Calculated properties

DFT-r2SCAN run on intermetallic La2Mg4NiAu (Amm2) finished: ρλ figure of merit along the worst transport axis = 31.1 ×10⁻¹⁶ Ω m²
DFT-r2SCAN run on intermetallic Mg2Pd3Ag3 (Pmmm) finished: ρλ figure of merit along the worst transport axis = 18.1 ×10⁻¹⁶ Ω m²
DFT-r2SCAN run on Y2Rh5ZnB2 (P4/mbm) finished: ρλ figure of merit along the worst transport axis = 22.8 ×10⁻¹⁶ Ω m²
DFT-r2SCAN run on intermetallic Au2NiAl (P4mm) finished: ρλ figure of merit along the worst transport axis = 10.6 ×10⁻¹⁶ Ω m²